DFT results

| crystal | symmetry | functional | result |
|---|---|---|---|
| Ag3In2 | P-3m1 | MACE-MPA-0 (machine-learned potential) | cell volume (5 atoms) 110.3 Å³; volume per atom 22.07 Å³ |
| InAlSe2S | P3m1 | r2SCAN+rVV10 | cell volume (Z = 1) 120.1 Å³ |
| orthorhombic Sc8SnPb3N2 | Amm2 | PET-OMat-S (machine-learned potential) | cell volume 592.0 Å³; number of atoms in the cell 28 |
| rhombohedral ScInN2 | R-3m | PET-MAD-S 1.6 (machine-learned potential) | cell volume (hexagonal axes) 142.8 Å³; number of formula units Z 3 |
| cubic Na3Sb | Fm-3m | HSE06 | cell volume (Z = 4) 414.1 Å³ |
| orthorhombic Cd3HgSe3S | Amm2 | PET-OMat-S (machine-learned potential) | cell volume 466.6 Å³; number of formula units Z 2 |
| monoclinic Ga2TeSSe | Cc | PBEsol | cell volume 509.1 Å³; number of formula units Z 4 |
| rhombohedral Pb3Ge2O7 | R-3c | SevenNet-0 (machine-learned potential) | cell volume (hexagonal axes) 3995 Å³; number of formula units Z 18 |
| tetragonal Ag2CoCl4 | I-42m | r2SCAN+U+rVV10 | cell volume (Z = 2) 338.8 Å³; volume per atom 24.20 Å³ |
| B2 ZnSc | - | r2SCAN | cell volume (Z = 1) 37.08 Å³; volume per atom 18.54 Å³ |
| monoclinic BiSbS3 | C2/m | vdW-DF2 | cell volume 588.5 Å³; number of formula units Z 4; volume per atom 29.42 Å³ |
| tetragonal Co4Al3 | I4/mmm | r2SCAN | cell volume (Z = 2) 169.2 Å³ |
| rhombohedral ScInGa2O6 | R3 | PBEsol | cell volume (hexagonal axes) 325.4 Å³; number of atoms in the cell 30; volume per atom 10.85 Å³ |
| MnFeCo3Pd3 | P4mm | PBEsol | cell volume (8 atoms) 99.93 Å³ |
| monoclinic As4Te3Se3 | Cm | optB86b-vdW | cell volume 514.6 Å³; number of formula units Z 2; volume per atom 25.73 Å³ |
| cubic Fe5Co3 | Im-3m | PBEsol | cell volume (Z = 2) 175.8 Å³; volume per atom 10.99 Å³ |
| tetragonal Pt4Cu | I4/mmm | HSE06 | cell volume (Z = 2) 145.2 Å³; volume per atom 14.52 Å³ |
| tetragonal Zr2NbIn | P4/mmm | PBEsol | cell volume 82.26 Å³; number of atoms in the cell 4 |
| Na2YBiTe3Se | Pm | r2SCAN | cell volume 247.6 Å³; number of atoms in the cell 8 |
| SrAuPb2 | Cmcm | r2SCAN | cell volume 490.4 Å³; number of formula units Z 4 |
| La3AlO6 | R32 | PBEsol | cell volume (hexagonal axes, Z = 6) 901.7 Å³ |
| monoclinic Ti4Au3Zn2 | C2/m | r2SCAN | cell volume (Z = 2) 291.8 Å³; volume per atom 16.21 Å³ |
| hexagonal InAl3S4 | P63mc | HSE06+D3(BJ) | cell volume 349.8 Å³; number of formula units Z 2 |
| tetragonal Ca6MgIn | I4/mmm | r2SCAN | cell volume 578.2 Å³; number of formula units Z 2; volume per atom 36.14 Å³ |